First-principles data

With r²SCAN+rVV10, we obtain for Hf2PS2 [R-3m] a nearest neighbours (Hf–S) of 2.54 Å and a nearest neighbours (Hf–P) of 2.61 Å.